Simulation summary

## perovskite SrBiO₃, interstitial Li (Liᵢ)
r²SCAN results
remark: may include the filling of a band
binding energy Eb of one inserted Li atom: 0.97 eV
voltage on addition of one Li atom: 0.97 V

## V₃B₂ (#127), interstitial Li (Liᵢ)
r²SCAN results
binding energy Eb of one inserted Li atom: -5.95 eV
voltage on addition of one Li atom: -5.95 V
volume change on inserting one Li atom: 10.1 Å³
net cell magnetic moment change ΔM for one added Li atom: 0.00 μ_B